DFT results

Within DFT (r2SCAN), NiIr$_{5}$Zn$_{6}$ [Cmmm, #65] is found to have a color coordinate L* of 75, an a* value of 3, a b* of 0.00 and a colour coordinate C* (CIELAB) of 3.
Y$_{3}$Os [Pnma, #62] was studied in DFT (r2SCAN), where its color coordinate L* equals 77, its a* value equals 1, its b* equals -1 and its colour coordinate C* (CIELAB) equals 1.
Within r2SCAN+rVV10, Ag$_{2}$CdGeTe$_{2}$Se$_{2}$ [Fmm2, #42] is found to have a color coordinate L* of 58, an a* value of 4, a b* of -5 and a colour coordinate C* (CIELAB) of 6.
Ca$_{3}$Zn$_{2}$Ge$_{4}$ [C2/m, #12] was studied in DFT (r2SCAN), where its color coordinate L* equals 75, its a* value equals 2, its b* equals -7 and its colour coordinate C* (CIELAB) equals 7.